Computed values

trigonal ZnCdSr2O2Te2 (P3m1) was studied in vdW-DF-cx, where its electron effective mass m* equals 0.19 mₑ.

monoclinic FeSbF4 (C2/m) was studied in r2SCAN+U, where its electron effective mass m* equals 0.27 mₑ.